{"formula": "orthorhombic ScSbO₃", "sg": "Pnma", "xc": "DD-r2SCANH with spin-orbit coupling", "DD-r²SCANH E_g(min. direct) − E_g(fundamental) [eV]": 0.21}
{"formula": "wurtzite-derived Zn₃WN₄", "xc": "DD-r2SCANH with spin-orbit coupling", "DD-r²SCANH E_g(min. direct) − E_g(fundamental) [eV]": 0.18}
{"formula": "trigonal LiPbGaF₆", "sg": "P-31c", "xc": "DD-r2SCANH with spin-orbit coupling", "DD-r²SCANH E_g(min. direct) − E_g(fundamental) [eV]": 0.06}
{"formula": "rhombohedral CaMgS₂", "sg": "R-3m", "xc": "DD-r2SCANH", "DD-r²SCANH E_g(min. direct) − E_g(fundamental) [eV]": 1.05}